| crystal | symmetry | system | functional | result |
|---|---|---|---|---|
| rhombohedral PtTe | R3̄m | - | r²SCAN | ρph(300 K) along the best-conducting direction (r2SCAN) 10.79 uOhm cm; ρ_max/ρ_min over crystal directions in r2SCAN 2.21; phonon-limited resistivity at 77 K from the Ziman formula (r2SCAN) 2.65 uOhm cm; temperature coefficient of resistivity (TCR) due to electron-phonon scattering at 300 K, calculated with r2SCAN 0.347 % per K; τ_Drude (300 K, r2SCAN) 10.7 fs; Drude plasma frequency calculated with r2SCAN 5.87 eV |
| monoclinic TiZnSiO₅ | Cc | - | r²SCAN | electron effective mass for density of states calculations 2.5 m_0; effective DOS Nc (T = 300 K) 9.6e+19 cm⁻³; energy of the next conduction band above the lowest one 0.17 eV; hole eff. mass 3.8 m_0; m*_DOS,h 6.5 m_0; hole effective density of states (Nv) at 300 K 4.1e+20 cm⁻³ |
| tetragonal AlGa₃ | I4/mmm | - | r²SCAN | ρ × λ (worst axis) 5.97 ×10⁻¹⁶ Ω m² |
| tetragonal AlSc₄AgSe₈ | P4̄2m | - | SevenNet-l3i5 (machine-learned potential) | V/N 30.7 Å³/atom |
| tetragonal Sn₄PtNi₃La₂ | P4̄m2 | - | r²SCAN | V/N 20.9 Å³/atom |
| rhombohedral SnPb₄Se₅ | R3̄m | neutral Pb vacancy (VPb) | r2SCAN+rVV10 | change in net spin moment caused by a single vacancy 0.00 μ_B |
| monoclinic RbBSe₃ | P2₁/c | As at the Se position (AsSe), reduced coordinates (0.44, 0.68, 0.68), position 4e | r2SCAN+rVV10 with HSE06 band edges | emission linewidth at 300 K for electron capture by the 0 charge state 0.52 eV |
| orthorhombic IrZr | Cmcm | - | r²SCAN | 4d-projected electron count per Zr site in the occupied bands 3.0; centroid of the occupied Zr 4d PDOS (EF = 0) -2.78 eV; 5d-projected electron count per Ir site in the occupied bands 8.0; centroid of the occupied Ir 5d PDOS (EF = 0) -2.99 eV |